Calculated properties

Ta2W2O11 [R-3m], electrons; HSE06 + spin-orbit coupling; highest power factor over relaxation time (with a coefficient of at least 100 microvolt per K, 600 K): 11 ×10¹⁰ W/(m K² s)
RbAsTe2 [P1]; r2SCAN+rVV10; electrons per atom (filled shells, Rb 4p): 6.0; band centre from the valence band top (filled shells, Rb 4p): -11.64 eV; electrons per atom (filled shells, As 4s): 1.8; band centre from the valence band top (filled shells, As 4s): -11.03 eV; electrons per atom (filled shells, As 4p): 3.2; band centre from the valence band top (filled shells, As 4p): -4.10 eV
ZrNbO4F [P2221], p-type transport; HSE06 + spin-orbit coupling; Seebeck coefficient at 300 K (doping 1e+18 per cm³): 619 μV/K; Seebeck coefficient at 300 K (doping 1e+19 per cm³): 421 μV/K; Seebeck coefficient at 300 K (doping 1e+20 per cm³): 234 μV/K; Seebeck coefficient at 300 K (doping 1e+21 per cm³): 103 μV/K
TlY3O6 [Ia-3], carriers: electrons; hybrid DFT (HSE06); least vertical distance from the electrons' band to the next, near its edge, in HSE06, up to 5 eV: 2.08 eV
La4PtSn3 [Pmm2]; DFT (r2SCAN); states at the Fermi level per eV per atom of its element (La 5d): 0.79; states at the Fermi level per eV per atom of its element (La 4f): 0.070; states at the Fermi level per eV per atom of its element (Pt 5d): 0.13; states at the Fermi level per eV per atom of its element (Sn 5s): 0.011; states at the Fermi level per eV per atom of its element (Sn 5p): 0.34
NaLi2IrCl6 [R3]; DFT (r2SCAN); energy above hull: 36 meV/atom; cohesive energy: 3.42 eV/atom; density: 3.57 g/cm³; formation energy with spin-orbit coupling: -1.508 eV/atom
Rb6AuBr5 [C2/m]; r2SCAN+rVV10; volume: 40.2 Å³ per atom
TiV15O24 [P1]; DFT (r2SCAN); magnetisation: 0.073 T; spin polarisation at Fermi level: 3 %
wilhelmkleinite (ZnFe2(AsO4)2(OH)2), (011) surface, terminated by 0.5 H (out of OH), with half a plane of O, half a plane of Zn, half a plane of O, OH0.5 (out of OH), FeO, H, O, O, As, O, O, O, Fe and O beneath, from the bulk band edges; hybrid DFT (HSE06); surface electron affinity: 3.88 eV
vacancy-ordered layered perovskite cesium bismuth bromide, Zr_{Bi} center, at the allowed chemical potentials that minimize its formation energy; r2SCAN+rVV10 with HSE06 band edges (remark: further charges may be stable); formation energy with Fermi level at valence band top (charge +1): -1.06 eV
Ag2MgSiSe4 [I-42m], electrons; HSE06 + spin-orbit coupling; highest power factor over relaxation time (300 K): 1.7 ×10¹⁰ W/(m K² s); highest power factor over relaxation time (600 K): 4.6 ×10¹⁰ W/(m K² s); highest power factor over relaxation time (900 K): 8.2 ×10¹⁰ W/(m K² s)
Hf2Ru [P4/mmm], using the Ta2Ru cell parameters; DFT (PBEsol); lowest optical phonon at the zone centre (negative if imaginary): 74.76 cm⁻¹